[r2SCAN] Na3Mn2US6 (C2/m): magnetization M = 0.08 Bohr magnetons per atom
[r2SCAN] Hf4Fe3Cu (P4/mmm): magnetization M = 0.07 Bohr magnetons per atom
[r2SCAN] Ti2Se3 (R-3): magnetization M = 0.00 Bohr magnetons per atom
[r2SCAN+U] FeSb2O6 (P42/mnm): magnetization M = 0.00 Bohr magnetons per atom
[HSE06] Ba3Al2Sb4 (C2/c): magnetization M = 0.00 Bohr magnetons per atom
[r2SCAN+U] Ac2MnSnO6 (C2/m): magnetization M = 0.00 Bohr magnetons per atom
[HSE06+D3] BiSnO2Cl (I4mm): magnetization M = 0.00 Bohr magnetons per atom
[r2SCAN] GaCr5S8 (Cm): magnetization M = 0.21 Bohr magnetons per atom